r²SCAN with HSE06 band edges run on Si (110) contacted by Mo3Si, with segregated B (remark: this method failed its lab check) finished: electron barrier = 0.53 eV, hole barrier = 0.59 eV
r²SCAN+rVV10 with HSE06 band edges run on Be (0001) coating on YF3 (010) finished: electron barrier = 3.67 eV
r²SCAN+rVV10 with HSE06 band edges run on P63/mmc Ti2AlC(0001) on R-3m RbSmO2(10-14), fit 2 (remark: this method failed a lab check: a barrier's change between two metals on one substrate; 4f levels left out) finished: electron barrier = 0.808 eV, hole barrier = 4.08 eV
r²SCAN+rVV10 with HSE06 band edges run on orthorhombic Sb2S3 (100) with a bcc Mo (111) overlayer (remark: this method failed a lab check: a barrier's change between two metals on one substrate) finished: electron barrier = 1.04 eV, hole barrier = 0.743 eV
r²SCAN+rVV10 with HSE06 band edges run on Pd (001) coating on corundum-type Al2O3 (01−12) finished: electron barrier = 4.62 eV
r²SCAN+rVV10 with HSE06 band edges run on tetragonal AgYTe2 (001) with an orthorhombic Co2Si (100) overlayer (remark: this method failed a lab check: a barrier's change between two metals on one substrate) finished: electron barrier = 0.66 eV, hole barrier = 0.78 eV
r²SCAN+rVV10 with HSE06 band edges run on Pnma PdGe(011) on P3121 GeO2(10-10) (remark: this method failed a lab check: a barrier's change between two metals on one substrate) finished: electron barrier = 2.25 eV, hole barrier = 3.18 eV
r²SCAN with hybrid band edges run on amorphous Be0.6Ta0.4O1.6 on GaN (remark: a learned potential made the glass; this method failed a lab check: barrier for electrons) finished: electron barrier = 1.81 eV
r²SCAN+rVV10 with HSE06 band edges run on Fm-3m Au(100) on Pm-3m ScF3(100) (remark: this method failed a lab check: a barrier's change between two metals on one substrate) finished: electron barrier = 1.89 eV, hole barrier = 6.90 eV
r²SCAN+rVV10 with HSE06 band edges run on Co (0001) coating on SrMoO4 (001) finished: electron barrier = 0.94 eV
r²SCAN+rVV10 with HSE06 band edges run on Pm-3m MgPd(110) on Ia-3 Mg3P2(110) (remark: this method failed a lab check: a barrier's change between two metals on one substrate) finished: electron barrier = 0.76 eV, hole barrier = 1.47 eV
r²SCAN+rVV10 with HSE06 band edges run on rock-salt MgO (100) with a hexagonal Ti (10-10) overlayer (remark: this method failed a lab check: a barrier's change between two metals on one substrate) finished: electron barrier = 2.21 eV, hole barrier = 4.49 eV
r²SCAN+rVV10 with HSE06 band edges run on rhombohedral BiFeO3 (11-20) with a B2 TiRe (110) overlayer (remark: this method failed a lab check: a barrier's change between two metals on one substrate) finished: electron barrier = 1.07 eV, hole barrier = 2.31 eV
r²SCAN with HSE06 band edges run on InBi on GaN(0001) (remark: this method failed its lab check) finished: electron barrier = 0.76 eV, hole barrier = 2.40 eV
r²SCAN+rVV10 with HSE06 band edges run on monoclinic Lu2SiO5 (11-1) with a bcc Nb (111) overlayer (remark: this method failed a lab check: a barrier's change between two metals on one substrate) finished: electron barrier = 2.00 eV, hole barrier = 4.52 eV
r²SCAN with HSE06 band edges run on Ga2AsSb (110) contacted by PdIn (remark: this method failed a lab check: a barrier's change between two contacts on one III–V crystal; this method failed a lab check: a barrier's change between two nitrides or other such compounds on Si or Ge) finished: electron barrier = 0.18 eV, hole barrier = 0.23 eV
r²SCAN+rVV10 with HSE06 band edges run on Pb (111) coating on baddeleyite-type HfO2 (001) finished: electron barrier = 1.51 eV
r²SCAN with HSE06 band edges run on ZnS (110) contacted by TaC (remark: this method failed a lab check: a barrier's change between two contacts on one III–V crystal; this method failed a lab check: a barrier's change between two nitrides or other such compounds on Si or Ge) finished: electron barrier = 1.13 eV, hole barrier = 2.23 eV
r²SCAN+rVV10 with HSE06 band edges run on Ir (001) coating on BaSO4 (001) finished: electron barrier = 4.58 eV
r²SCAN+rVV10 with HSE06 band edges run on trigonal SiO2 (10-10) with a trigonal IrGe4 (0001) overlayer (remark: this method failed a lab check: a barrier's change between two metals on one substrate) finished: electron barrier = 3.81 eV, hole barrier = 4.06 eV
r²SCAN+rVV10 with HSE06 band edges run on Os (0001) coating on baddeleyite-type ZrO2 (111) finished: electron barrier = 1.76 eV
r²SCAN+rVV10 with HSE06 band edges run on cubic BaZrO3 (100) with a fcc Pd (100) overlayer, lattice match 2 (remark: this method failed a lab check: a barrier's change between two metals on one substrate) finished: electron barrier = 1.83 eV, hole barrier = 2.85 eV
r²SCAN with HSE06 band edges run on Al on InAlP2(001) (remark: this method failed a lab check: a barrier's change between two contacts on one III–V crystal; this method failed a lab check: a barrier's change between two nitrides or other such compounds on Si or Ge) finished: electron barrier = 1.09 eV, hole barrier = 1.14 eV
r²SCAN+rVV10 with HSE06 band edges run on ML MoS2 in contact with Re (0001) (remark: this method failed a lab check: a barrier's change between two contacts, against spectra) finished: electron barrier = 0.580 eV, hole barrier = 1.50 eV
r²SCAN+rVV10 with HSE06 band edges run on Bi(0001) on MgWO4(−111) (wolframite structure) finished: electron barrier = 0.44 eV
r²SCAN+rVV10 with HSE06 band edges run on rhombohedral GeTe (11-20) with a monoclinic Ta2Se3 (10-1) overlayer (remark: this method failed a lab check: a barrier's change between two metals on one substrate) finished: electron barrier = 0.50 eV
r²SCAN with HSE06 band edges run on Si (111) contacted by NiSb2 (remark: this method failed its lab check) finished: electron barrier = 0.54 eV, hole barrier = 0.58 eV
r²SCAN+rVV10 with HSE06 band edges run on monoclinic V2O5 (001) with a delafossite PtCoO2 (0001) overlayer (remark: this method failed a lab check: a barrier's change between two metals on one substrate) finished: electron barrier = 0.34 eV, hole barrier = 2.49 eV
r²SCAN+rVV10 with HSE06 band edges run on Pnma IrSi(101) on Pmc21 AlInN2(010) [wurtzite (10-10)] (remark: this method failed a lab check: a barrier's change between two metals on one substrate) finished: electron barrier = 0.222 eV, hole barrier = 2.29 eV
r²SCAN with hybrid band edges run on GaN/a-Ti0.8Be0.2O1.1N0.47 interface (remark: a learned potential made the glass; this method failed a lab check: barrier for electrons) finished: electron barrier = 0.164 eV
r²SCAN with HSE06 band edges run on O-terminated diamond (100) contacted by ZrW2 (remark: this method failed its lab check) finished: electron barrier = 3.28 eV, hole barrier = 2.02 eV
r²SCAN with HSE06 band edges run on Si (100) contacted by Fe3Si, with segregated Se (remark: this method failed its lab check) finished: electron barrier = 0.57 eV, hole barrier = 0.55 eV